## orthorhombic MnGaAl3 in Imma
r2SCAN meta-GGA results
mean atomic volume: 15.8 Å³/atom

## monoclinic BiAlO3 in P21/c
HSE06 hybrid DFT results
calculated band gap: 4.15 eV

## triclinic Sr3Co2RuO9 in P1
r2SCAN+U results
net magnetization: 0.13 μB per atom

## orthorhombic TaIrPd2 in Amm2
r2SCAN meta-GGA results
ΔHf: -0.52 eV/atom

## trigonal TaNb2MoC2 in P3m1
TM results
density of states within about 0.4 eV of the Fermi energy: 0.376 states/eV per atom

## triclinic C15H14Cl2FNO3 in P-1
r2SCAN+rVV10 results
H–N nearest-neighbor distance: 1.02 angstrom
C–H nearest-neighbor distance: 1.08 angstrom
C–O nearest-neighbor distance: 1.22 angstrom
C–F nearest-neighbor distance: 1.34 angstrom
distance between nearest carbon atoms: 1.38 angstrom
C–Cl nearest-neighbor distance: 1.73 angstrom

## monoclinic Pb(VO)2(PO4)2 in P21/c
r2SCAN+U results
elastic stiffness C44: 45.8 GPa
elastic stiffness C55: 24.0 GPa
elastic stiffness C66: 34.0 GPa
elastic stiffness C15: 6.1 GPa
elastic stiffness C25: 2.3 GPa
elastic stiffness C35: -1.8 GPa

## Sr2Te3O8 in C2/c
r2SCAN meta-GGA results
heat capacity per unit mass at constant volume and 298 K: 0.378 J/g·K